DFT results

When Ti2Pt2Cu2InAl in P-4m2 is calculated with PET-OMat-S (machine-learned potential), the volume of the conventional unit cell (8 atoms) is 122.8 Å³ and the volume per atom is 15.35 Å³.
When MoTaN in #129 is calculated with PET-MAD-S 1.6 (machine-learned potential), the volume of the conventional unit cell is 74.30 Å³ and the number of atoms in the cell is 6.
When Sc5Co4Ge in P4/mmm is calculated with GGA-PBEsol, the volume of the conventional unit cell is 153.2 Å³, the number of formula units Z is 1 and the volume per atom is 15.32 Å³.
When Ga2Cd3MgCa6 in #107 is calculated with r²SCAN, the volume of the conventional unit cell is 648.1 Å³ and the number of formula units Z is 2.
When Ga2In2PSb3 in #156 is calculated with optB88-vdW, the volume of the conventional unit cell is 244.0 Å³ and the number of formula units Z is 1.
We ran PET-OMat-S (machine-learned potential) on wurtzite aluminum nitride in #186 and found that its volume of the conventional unit cell (Z = 2) is 42.53 Å³.
When Rh2CoNb3 in #12 is calculated with MACE-MPA-0 (machine-learned potential), the volume of the conventional unit cell is 371.8 Å³ and the number of formula units Z is 4.
When CrCo4SiO8 in #5 is calculated with PBE+U, the volume of the conventional unit cell (28 atoms) is 287.3 Å³.
When Ru4Co25 in #217 is calculated with r²SCAN, the volume of the conventional unit cell is 656.0 Å³ and the number of formula units Z is 2.
When MnPd2In in Fm-3m is calculated with GGA-PBEsol, the volume of the conventional unit cell is 250.8 Å³, the number of formula units Z is 4 and the volume per atom is 15.67 Å³.
We ran MACE-MPA-0 (machine-learned potential) on Ga6As5Sb in #8 and found that its volume of the conventional unit cell (24 atoms) is 592.9 Å³.
We ran GGA-PBEsol on AgScV2O6 in P4/mmm and found that its volume of the conventional unit cell is 103.7 Å³ and its number of formula units Z is 1.
When OsMo2Te4 in #2 is calculated with HSE, the volume of the conventional unit cell (Z = 2) is 358.0 Å³.
When ZrGa in I41/amd is calculated with r²SCAN, the volume of the conventional unit cell (Z = 8) is 307.5 Å³.
When Ta3Ge4Si2 in #21 is calculated with GGA-PBEsol, the volume of the conventional unit cell (18 atoms) is 276.3 Å³.
We ran SevenNet-l3i5 (machine-learned potential) on KLuIrO4 in I4mm and found that its volume of the conventional unit cell (Z = 2) is 186.0 Å³ and its volume per atom is 13.28 Å³.